crystal  space group  method  remark  result
GdAgGe  P-62m  optB88-vdW  -  magnetic moment 7.0 μB per formula unit
hafnium chromium nitride (Hf$_2$CrN$_3$)  Immm  N12  another spin order may be lower  net moment 2.07 μB/formula unit
zinc manganese fluoride (ZnMnF$_6$)  Fm$\bar{3}$m  HSE06  -  magnetic moment per formula unit 0.00 μB
Pb2RuTaO6  P4/mmm  PBE  another spin order may be lower  net moment 0.72 μB/formula unit
La$_5$O$_{36}$Sb$_6$Ti$_6$Y  C2  HSE06  -  net moment 0.00 μB/formula unit
tin tantalum oxide (SnTaO$_4$)  Pnna  r2SCAN+rVV10  -  magnetic moment per formula unit 0.00 μB
CuMnTeO6  Pna21  r2SCAN+U  -  magnetic moment per formula unit 0.00 μB
barium lanthanum copper oxide (Ba$_2$LaCu$_3$O$_7$)  P4mm  r2SCAN  -  total spin moment 0.00 μB/formula unit
MnRuCo$_2$Pb$_2$ intermetallic  P$\bar{3}$m1  revPBE  another spin order may be lower  net moment per formula unit 5.66 μB
ZnIrBe$_{2}$O$_{6}$  #148  PBEsol  another spin order may be lower  net magnetic moment 1.09 μB/formula unit
BiLi$_2$S$_4$Sb  Cm  HSE06  -  net moment per formula unit 0.00 μB
LiYSi  P-62m  r2SCAN  -  net moment 0.00 μB/formula unit
silver vanadium selenide (Ag$_3$VSe$_4$)  Ima2  PBEsol  -  total magnetic moment 0.32 μB per formula unit
rubidium iron gallium fluoride (RbFeGaF$_6$)  P312  HSE06  another spin order may be lower  net magnetic moment 4.00 μB/formula unit
yttrium osmium oxide (Y$_6$OsO$_{12}$)  R$\bar{3}$  r2SCAN  -  magnetic moment 0.00 μB/formula unit
Rb4VS4  P-43m  r2SCAN  another spin order may be lower  total spin moment 1.00 μB per formula unit